Simulation summary

[WC] C2MoTa (P-6m2): density of states within about 0.2 eV of the Fermi level = 0.515 states/eV per atom, mean Fermi velocity = 3.604 10⁵ m/s